First-principles data

compound & space group & theory & result \\
\hline
RbO4 & I-42m & r2SCAN meta-GGA & unit-cell volume (Z = 6) 608.1 Å³ \\
Zr$_{2}$CB & P4/mmm & r2SCAN meta-GGA & unit-cell volume (Z = 1) 55.40 Å³; volume per atom 13.85 Å³ \\
Y2Ge2Te5 & P-3m1 & DFT-LDA & unit-cell volume (9 atoms) 263.7 Å³ \\
RuIrCuPt & P4mm & PET-OMat-S (machine-learned potential) & unit-cell volume 56.10 Å³; number of atoms in the cell 4 \\
ordered Cd$_{0.5}$Hg$_{0.5}$Se & P$\bar{4}$m2 & Stillinger-Weber (force field) & unit-cell volume (4 atoms) 111.7 Å³ \\
Zr3PbH & Pm-3m & r2SCAN meta-GGA & unit-cell volume (Z = 1) 91.90 Å³; volume per atom 18.38 Å³ \\
Ba$_{2}$Ag$_{4}$InGe$_{3}$ & P$\bar{4}$m2 & r2SCAN meta-GGA & unit-cell volume 239.3 Å³; number of atoms in the cell 10 \\
YBi3 & P63/mmc & r2SCAN meta-GGA & unit-cell volume 242.1 Å³; number of atoms in the cell 8; volume per atom 30.26 Å³ \\